DFT results

r2SCAN+rVV10 with HSE06 band edges run on tetragonal In2TeSe2 in No. 109, selenium vacancy (V_Se), growth conditions giving the lowest defect formation energy finished: E_f(q = +2, EF = E_VBM) = 0.59 eV, E_f(q = +1, EF = E_VBM) = 1.89 eV, E_f(q = 0, EF = E_VBM) = 1.32 eV, E_f(q = -1, EF = E_VBM) = 3.16 eV, E_f(q = -2, EF = E_VBM) = 5.12 eV, E_f(q = -3, EF = E_VBM) = 8.07 eV
r2SCAN+U run on MnAs3O9 in C2221 finished: me* (DOS) = 2.3 m₀, effective density of states at the conduction band edge at 300 K = 8.7e+19 cm⁻³, energy distance to the next-lowest conduction band with the same spin orientation = 0.01 eV, mh = 10 m₀, density of states effective mass of holes = 7.9 m₀, NV (300 K) = 5.5e+20 cm⁻³
r2SCAN run on Sr3CaN2Cl2 in Cm finished: CBM effective mass = 0.57 m₀
r2SCAN+rVV10 run on hexagonal RbKTe2 in No. 189 finished: C11 = 24.0 GPa, C12 = 13.5 GPa, C13 = 8.9 GPa, C33 = 23.5 GPa, C44 = 8.5 GPa
r2SCAN+rVV10 run on rhombohedral MnCrTe3 in No. 148 finished: relative change in magnetic moment per unit volumetric strain, (dM/M)/(dV/V) = 0.61, bulk modulus B = 56.6 GPa
r2SCAN+rVV10 run on orthorhombic CsSb in No. 19 finished: formation energy per atom = -0.62 eV atom⁻¹
r2SCAN+rVV10 run on triclinic Pb(HF)2(AsF6)2 in No. 2 finished: CBM effective mass = 1.90 m₀
r2SCAN run on orthorhombic MgRh6In5 in No. 65 finished: Vzz(Mg) = 0.03 ×10²¹ V/m²